First-principles data

hybrid DFT (HSE06) gives Ti_{Si} in melt-quenched amorphous Hf–Si–O (16.7 at.% Hf, 16.7 at.% Si and 66.7 at.% O) (remark: this method failed its lab check; a learned potential made the glass; the carrier often lies away from the defect) a standard deviation over sites of the +1/0 transition level above the valence band edge of 0.13 eV.